First-principles data

tin carbide (space group P3m1), ε$_{biax}$ = +0.8% in the (0001) plane; r2SCAN; lowest optical phonon at the zone centre (negative if imaginary) 37.93 cm⁻¹